Within r2SCAN, Rb2TeBr4I2 [C2/m] is found to have a volume of the unit cell of 707.8 Å³, a number of atoms in the cell of 18 and a volume per atom of 39.32 Å³.
Zn6MnO8 [Fm-3m] was studied in SevenNet-l3i5 (machine-learned potential), where its volume of the unit cell (Z = 4) equals 638.6 Å³ and its volume per atom equals 10.64 Å³.
Within PBEsol, In3AlGa3SbAs6 [Cm] is found to have a conventional cell volume of 719.8 Å³ and a number of atoms in the cell of 28.
Within r²SCAN+rVV10, Hg2PaBr4 [C2/m] is found to have a unit cell volume of 491.1 Å³ and a number of atoms in the cell of 14.
InGa2P3 [C222] was studied in r2SCAN, where its unit cell volume equals 527.7 Å³, its number of formula units Z equals 4 and its volume per atom equals 21.99 Å³.
Within r2SCAN, η-Nb3Fe3N [Fd-3m] is found to have a cell volume of 1497 Å³ and a number of atoms in the cell of 112.
rock-salt PbTe [Fm-3m] was studied in rSCAN, where its unit cell volume (Z = 4) equals 278.7 Å³.
Within r2SCAN, NbTiMo2 [Fm-3m] is found to have a unit-cell volume of 258.8 Å³ and a number of atoms in the cell of 16.
ordered Hf0.5Zr2.5N2 [C2/m] was studied in r2SCAN, where its cell volume V (20 atoms) equals 289.4 Å³.
Ca3S2BrCl [Cm] was studied in PBEsol, where its unit-cell volume (14 atoms) equals 372.7 Å³.
TiO2 [P3221] was studied in Buckingham (force field), where its unit-cell volume equals 192.7 Å³ and its number of atoms in the cell equals 9.
Within r²SCAN+rVV10, Zn3InGaS5 [R3m] is found to have a conventional cell volume (hexagonal axes) of 600.6 Å³ and a number of formula units Z of 3.